Calculated properties

Within PBEsol+DMFT, Nb2CN in Amm2 is found to have an electronic heat capacity coefficient γ of 4.176 mJ/(mol K²).
Ti4IrCo intermetallic in P4/mmm was studied in PBEsol+DMFT, where its electronic heat capacity coefficient γ equals 10.518 mJ/(mol K²).
Within PBEsol+DMFT, TiOsFeAl in F-43m (+3.6% biaxial strain in the (001) plane) is found to have an electronic heat capacity coefficient γ of 13.548 mJ/(mol K²).
TaNiIr2 in I-4m2 was studied in PBEsol+DMFT, where its electronic heat capacity coefficient γ equals 14.672 mJ/(mol K²).
Within PBEsol+DMFT, La3IrNi2Pb3 intermetallic in P-62m is found to have an electronic heat capacity coefficient γ of 12.312 mJ/(mol K²).
Within PBEsol+DMFT, Cd2SnCuSe4 (cadmium tin copper selenide) in Imm2 is found to have an electronic heat capacity coefficient γ of 7.784 mJ/(mol K²).
Within PBEsol+DMFT, karelianite (vanadium sesquioxide) (V2O3) (under biaxial strain of -1% in the (10-10) plane) is found to have an electronic heat capacity coefficient γ of 39.055 mJ/(mol K²).
Ta2TiN3 (tantalum titanium nitride) in P6_3/mmc was studied in PBEsol+DMFT, where its electronic heat capacity coefficient γ equals 9.114 mJ/(mol K²).
CoFe intermetallic in R-3m was studied in PBEsol+DMFT, where its electronic heat capacity coefficient γ equals 20.80 mJ/(mol K²).
Within PBEsol+DMFT, VTaSe4 in P2/c is found to have an electronic heat capacity coefficient γ of 17.646 mJ/(mol K²).
Within PBEsol+DMFT, La3Ni2N3Sb2 in I4/mmm is found to have an electronic heat capacity coefficient γ of 5.51 mJ/(mol K²).
Within PBEsol+DMFT, Sc3NbO (scandium niobium oxide) in Pm-3m is found to have an electronic heat capacity coefficient γ of 20.025 mJ/(mol K²).
Within PBEsol+DMFT, ordered V3Te0.5Se0.5 in R-3 is found to have an electronic heat capacity coefficient γ of 7.932 mJ/(mol K²).
Within PBEsol+DMFT, IrAg2Ni in I4/mmm is found to have an electronic heat capacity coefficient γ of 37.812 mJ/(mol K²).
L10 NiPd was studied in PBEsol+DMFT, where its electronic heat capacity coefficient γ equals 137.50 mJ/(mol K²).
Ni5Sn in Cmmm was studied in PBEsol+DMFT, where its electronic heat capacity coefficient γ equals 29.196 mJ/(mol K²).
Within PBEsol+DMFT, LiCo2Si (lithium cobalt silicide) in Fm-3m (with the lattice vectors of MnCo2Si) is found to have an electronic heat capacity coefficient γ of 5.808 mJ/(mol K²).
Zr3PtNi2Zn3 intermetallic in P-62m was studied in PBEsol+DMFT, where its electronic heat capacity coefficient γ equals 13.977 mJ/(mol K²).
Within PBEsol+DMFT, NiAg5 intermetallic in Cmmm is found to have an electronic heat capacity coefficient γ of 10.134 mJ/(mol K²).
Ru4CoAl5 intermetallic in P4/mmm was studied in PBEsol+DMFT, where its electronic heat capacity coefficient γ equals 20.12 mJ/(mol K²).
Within PBEsol+DMFT, Zr2Ni2Sb (zirconium nickel antimonide) in P4/mbm is found to have an electronic heat capacity coefficient γ of 6.345 mJ/(mol K²).
TiFeNiAl intermetallic in F-43m (+4.5% (001) biaxial strain, out-of-plane dimension fixed) was studied in PBEsol+DMFT, where its electronic heat capacity coefficient γ equals 14.328 mJ/(mol K²).
Within PBEsol+DMFT, Y3Pd3Si2Ge in P-62m is found to have an electronic heat capacity coefficient γ of 10.566 mJ/(mol K²).
Cr3Ga in Pm-3n was studied in PBEsol+DMFT, where its electronic heat capacity coefficient γ equals 8.096 mJ/(mol K²).
InVSe2 (indium vanadium selenide) in P-6m2 (+0.75% [0001]/[1-100] shear strain) was studied in PBEsol+DMFT, where its electronic heat capacity coefficient γ equals 5.844 mJ/(mol K²).
Within PBEsol+DMFT, Ba4Hf3RuO12 (barium hafnium ruthenium oxide) in P4/mmm is found to have an electronic heat capacity coefficient γ of 37.14 mJ/(mol K²).
An isolated sheet of Co2AsTe2 was studied in PBEsol+DMFT, where its electronic heat capacity coefficient γ equals 9.435 mJ/(mol K²).
Within PBEsol+DMFT, ScRhPtZn intermetallic in F-43m is found to have an electronic heat capacity coefficient γ of 5.176 mJ/(mol K²).
LaCoBN in P4/nmm was studied in PBEsol+DMFT, where its electronic heat capacity coefficient γ equals 2.216 mJ/(mol K²).
BaCoGa2 in P21/m was studied in PBEsol+DMFT, where its electronic heat capacity coefficient γ equals 8.284 mJ/(mol K²).
Within PBEsol+DMFT, Ti2FeIr2CuGa2 in P-4m2 (under biaxial strain of -1% in the (001) plane) is found to have an electronic heat capacity coefficient γ of 19.976 mJ/(mol K²).
Within PBEsol+DMFT, VS in Pnma (+1.6% uniaxial strain along [100], other dimensions held) is found to have an electronic heat capacity coefficient γ of 7.852 mJ/(mol K²).